Simulation summary

NbBa2LiO6 (Fm-3m) | r2SCAN+rVV10 | unit cell volume (40 atoms): 546.7 Å³
cubic ZrO2 (Fm-3m) | SevenNet-l3i5 (machine-learned potential) | conventional cell volume (12 atoms): 136.5 Å³
SrSiSb2 (P3m1) | PBEsol | unit cell volume: 131.6 Å³ | number of formula units Z: 1
TiCrB4 (Pbam) | r2SCAN | unit cell volume (Z = 4): 201.6 Å³